MgO in Fm-3m, (V_Mg + N_O) complex
functional: PBE0
remark: N_O–v_Mg(+5) may not be converged; N_O–v_Mg(+3) can rearrange into a lower defect; N_O–v_Mg can rearrange into a lower defect
charge-state transition level (3+/5+) referenced to the VBM: 0.76 eV

ZnInAsTe in R3m, As_Te
functional: r2SCAN+rVV10 with HSE06 band edges
charge-state transition level (1-/0) referenced to the VBM: 0.04 eV
charge-state transition level (1-/0) under the CBM: 0.98 eV

BaY2O4 in Pnma, F_O, multiplicity 4, Wyckoff letter c, fractional position 0.38, 0.25, 0.52
functional: HSE06 hybrid DFT
charge-state transition level (0/1+) referenced to the VBM: 4.82 eV
charge-state transition level (0/1+) under the CBM: 0.03 eV

orthorhombic Sr2Si in Pnma, Er on Sr's site, site 4c at 0.15 0.25 0.58
functional: r2SCAN with HSE06 band edges
remark: further charges may be stable; 4f levels left out
charge-state transition level (0/1+) referenced to the VBM: 0.81 eV
charge-state transition level (0/1+) under the CBM: 0.01 eV

ordered Cd0.75Zn0.25O in Pmn21, Li_Cd, Wyckoff site 4b, x = 0.25, y = 0.33, z = 0.5
functional: HSE06 hybrid DFT
remark: further charges may be stable
charge-state transition level (1-/1+) referenced to the VBM: 0.24 eV
charge-state transition level (1-/1+) under the CBM: 1.06 eV

Mg2GaPN4 in Pmn21, interstitial Ga
functional: HSE06 hybrid DFT
remark: further charges may be stable
charge-state transition level (0/1+) referenced to the VBM: 3.99 eV
charge-state transition level (0/1+) under the CBM: 0.06 eV

TbBi2O4Br in P4/mmm, Pb_Bi
functional: r2SCAN with HSE06 band edges
remark: 4f levels left out
charge-state transition level (1-/0) referenced to the VBM: 0.68 eV
charge-state transition level (1-/0) under the CBM: 1.59 eV

diamond cubic Si in Fd-3m, (C_i + As_Si) complex
functional: HSE06 hybrid DFT
charge-state transition level (0/1+) referenced to the VBM: 0.68 eV
charge-state transition level (0/1+) under the CBM: 0.46 eV
charge-state transition level (1-/0) referenced to the VBM: 0.82 eV
charge-state transition level (1-/0) under the CBM: 0.33 eV

BaGa2Se4 in Cccm, Se_Ga
functional: DD-RSH-CAM
charge-state transition level (1+/3+) referenced to the VBM: 0.46 eV
charge-state transition level (1+/3+) under the CBM: 2.98 eV
charge-state transition level (0/1+) referenced to the VBM: 1.42 eV
charge-state transition level (0/1+) under the CBM: 2.03 eV
charge-state transition level (1-/0) referenced to the VBM: 1.81 eV
charge-state transition level (1-/0) under the CBM: 1.63 eV

Y2MgSe4 in Fd-3m, Br on Se's site
functional: r2SCAN+rVV10 with HSE06 band edges
charge-state transition level (0/1+) referenced to the VBM: 2.13 eV
charge-state transition level (0/1+) under the CBM: 0.04 eV

Sr3Ga2P4 in C2/c, V_Ga
functional: r2SCAN with HSE06 band edges
charge-state transition level (1+/3+) referenced to the VBM: 0.20 eV
charge-state transition level (1+/3+) under the CBM: 1.57 eV
charge-state transition level (3-/1+) referenced to the VBM: 0.78 eV
charge-state transition level (3-/1+) under the CBM: 1.00 eV

RhSnS in P21/c, interstitial H
functional: DD-RSH-CAM
charge-state transition level (0/1+) referenced to the VBM: 0.28 eV
charge-state transition level (0/1+) under the CBM: 0.03 eV

Y2Hf2O5Se2 in I4/mmm, Nb_Hf
functional: HSE06 hybrid DFT
charge-state transition level (0/1+) referenced to the VBM: 1.31 eV
charge-state transition level (0/1+) under the CBM: 1.79 eV
charge-state transition level (1-/0) referenced to the VBM: 2.49 eV
charge-state transition level (1-/0) under the CBM: 0.61 eV

ordered BeSnAs1.5P0.5 in C2, V_Be
functional: DD-RSH-CAM
charge-state transition level (1+/2+) referenced to the VBM: 0.44 eV
charge-state transition level (1+/2+) under the CBM: 0.94 eV
charge-state transition level (2-/1-) referenced to the VBM: 0.54 eV
charge-state transition level (2-/1-) under the CBM: 0.84 eV

orthorhombic CaSiN2, P_Si, multiplicity 8, Wyckoff letter c, fractional position 0.23, 0.52, 0.81
functional: DD-RSH-CAM
charge-state transition level (1-/1+) referenced to the VBM: 4.69 eV
charge-state transition level (1-/1+) under the CBM: 0.76 eV

TiSnO3 in P21/m, O vacancy, site 2e at 0.81 0.25 0.33
functional: HSE06 hybrid DFT
charge-state transition level (1+/2+) referenced to the VBM: 1.44 eV
charge-state transition level (1+/2+) under the CBM: 1.64 eV
charge-state transition level (0/1+) referenced to the VBM: 2.03 eV
charge-state transition level (0/1+) under the CBM: 1.05 eV
charge-state transition level (1-/0) referenced to the VBM: 2.15 eV
charge-state transition level (1-/0) under the CBM: 0.93 eV